When MnSn₂O₂Cl₂ (C2/m, monoclinic) is calculated with SCAN+rVV10 (remark: not the ground state), the total magnetic moment is 5.00 μB per formula unit.
We ran r2SCAN+rVV10 on IrSbP (P2₁/c, monoclinic) and found that its magnetic moment per formula unit is 0.00 μB.
We ran PBE+U on CsFeTlF₆ (Imma, orthorhombic) and found that its total magnetic moment is 0.00 μB per formula unit.
When CsTa₂₆S₄ (P4/mmm, tetragonal) is calculated with r2SCAN, the total magnetic moment is 0.00 μB/formula unit.
When BiCl₃ (R-3, rhombohedral) is calculated with HSE06+D3, the net magnetic moment per formula unit is 0.00 μB.
When Cu₂Mg(PO₄)₂ (C2, monoclinic) is calculated with r2SCAN, the total spin moment is 0.00 μB/formula unit.
We ran r2SCAN+rVV10 on Li₂InAlTe₄ (I-4, tetragonal) and found that its net magnetic moment per formula unit is 0.00 μB.
When MgRuVO6 (P-421m) is calculated with r2SCAN, the magnetic moment is 0.00 μB/formula unit.
We ran r2SCAN+rVV10 on ZrTe₅ (Cmcm, orthorhombic) and found that its magnetic moment is 0.00 μB per formula unit.
When SrThAl₄ (P6/mmm, hexagonal) is calculated with r2SCAN, the net magnetic moment is 0.00 μB/formula unit.
When δ-V₂O₅ (C2/c, monoclinic) is calculated with PBE+U, the total spin moment is 0.00 μB/formula unit.
We ran r2SCAN on Al₈AsP₇ (P2/m, monoclinic) and found that its magnetic moment is 0.00 μB per formula unit.
We ran r2SCAN+U on CaZnCoF₆ (P-31c, trigonal) and found that its total magnetic moment per formula unit is 3.00 μB.
We ran r2SCAN on Ca₂CrN₂ (C2/m, monoclinic) and found that its net moment is 0.00 μB/formula unit.
We ran AM05 on L10 CoPt (P4/mmm, tetragonal) and found that its total magnetic moment is 2.28 μB/formula unit.
We ran r2SCAN on LiPdBe (P4mm, tetragonal) and found that its total magnetic moment per formula unit is 0.00 μB.
When FePS₃ (C2/m, monoclinic) is calculated with B3LYP (remark: it relaxed far from the starting structure; in its own antiferromagnetic order), the magnetic moment is 0.00 μB/formula unit.
We ran r2SCAN on TaFe₂B₄ (Immm, orthorhombic) and found that its total spin moment is 0.00 μB per formula unit.
When K2MnHfSe4 (P2/m) is calculated with r2SCAN+rVV10, the magnetic moment is 0.00 μB/formula unit.
When Fe3Zn3As4 (Pmmn) is calculated with r2SCAN+rVV10, the total magnetic moment is 0.00 μB per formula unit.
We ran HSE06 on BiI3-type FeCl₃ (remark: not the ground state) and found that its net moment is 5.0 μB/formula unit.
We ran r2SCAN on Cu₂ZnF₈ (P2₁/c, monoclinic) and found that its total spin moment is 0.00 μB/formula unit.
When Gd₃Pd₄Zn₄ (Immm, orthorhombic) is calculated with r2SCAN, the total spin moment is 0.00 μB per formula unit.
When LiNiRuF6 (P312) is calculated with r2SCAN+rVV10, the total spin moment is 3.00 μB per formula unit.